Formula, Space group, Theory, Result
tetragonal Sc2PdGe2, #127, DFT-r2SCAN, EFG Vzz (Sc) -1.95 ×10²¹ V/m²; (Vxx − Vyy)/Vzz at the Sc site 0.02; magnitude of CQ(Sc) 10.4 MHz; highest Sc NQR frequency 2.23 MHz; EFG Vzz (Pd) -3.99 ×10²¹ V/m²; (Vxx − Vyy)/Vzz at the Pd site 0.00
monoclinic LiUBr2Cl4, #5, r2SCAN+rVV10, EFG Vzz (Li) -0.039 ×10²¹ V/m²; (Vxx − Vyy)/Vzz at the Li site 0.20; magnitude of CQ(Li) 0.038 MHz; highest Li NQR frequency 0.019 MHz; EFG Vzz (Br) 11.3 ×10²¹ V/m²; (Vxx − Vyy)/Vzz at the Br site 0.67
orthorhombic YSc2Ag, #71, DFT-r2SCAN, EFG Vzz (Y) 4.52 ×10²¹ V/m²; (Vxx − Vyy)/Vzz at the Y site 0.01; EFG Vzz (Sc) 3.06 ×10²¹ V/m²; (Vxx − Vyy)/Vzz at the Sc site 0.26; magnitude of CQ(Sc) 16.3 MHz; highest Sc NQR frequency 3.46 MHz
orthorhombic Ca5Al2Si2N8, #60, DFT-r2SCAN, EFG Vzz (Al) 2.82 ×10²¹ V/m²; (Vxx − Vyy)/Vzz at the Al site 0.69; magnitude of CQ(Al) 9.99 MHz; highest Al NQR frequency 2.78 MHz; EFG Vzz (Si) 3.95 ×10²¹ V/m²; (Vxx − Vyy)/Vzz at the Si site 0.82
monoclinic CeAgCl6, #12, r2SCAN+rVV10, EFG Vzz (Ag) -5.14 ×10²¹ V/m²; (Vxx − Vyy)/Vzz at the Ag site 0.19
RbNaPu2I8, P2/m, r2SCAN+U, EFG Vzz (Rb) 2.84 ×10²¹ V/m²; (Vxx − Vyy)/Vzz at the Rb site 0.04; magnitude of CQ(Rb) 9.18 MHz; highest Rb NQR frequency 4.59 MHz; EFG Vzz (Na) 0.74 ×10²¹ V/m²; (Vxx − Vyy)/Vzz at the Na site 0.55
orthorhombic ScIn2, #65, DFT-r2SCAN, EFG Vzz (Sc) -0.60 ×10²¹ V/m²; (Vxx − Vyy)/Vzz at the Sc site 0.89; magnitude of CQ(Sc) 3.17 MHz; highest Sc NQR frequency 0.621 MHz
monoclinic LiTl2USe4, #10, r2SCAN+rVV10, EFG Vzz (Li) 0.012 ×10²¹ V/m²; (Vxx − Vyy)/Vzz at the Li site 0.97; magnitude of CQ(Li) 0.011 MHz; highest Li NQR frequency 0.006 MHz
orthorhombic MnRhPtCu, #47, DFT-r2SCAN, EFG Vzz (Mn) 1.63 ×10²¹ V/m²; magnitude of CQ(Mn) 13.0 MHz; highest Mn NQR frequency 3.87 MHz; EFG Vzz (Rh) -3.36 ×10²¹ V/m²; (Vxx − Vyy)/Vzz at the Rh site 0.36
trigonal Pa3TeI7, #156, r2SCAN+rVV10, EFG Vzz (Te) -1.19 ×10²¹ V/m²; (Vxx − Vyy)/Vzz at the Te site 0.00
tetragonal Hf8Pd3In, #123, DFT-r2SCAN, EFG Vzz (In) -5.85 ×10²¹ V/m²; (Vxx − Vyy)/Vzz at the In site 0.00; magnitude of CQ(In) 109 MHz; highest In NQR frequency 18.2 MHz
monoclinic KAu(SeO4)2, #12, DFT-r2SCAN, EFG Vzz (K) 2.16 ×10²¹ V/m²; (Vxx − Vyy)/Vzz at the K site 0.38; magnitude of CQ(K) 3.14 MHz; highest K NQR frequency 1.61 MHz; EFG Vzz (Se) -12.0 ×10²¹ V/m²; (Vxx − Vyy)/Vzz at the Se site 0.47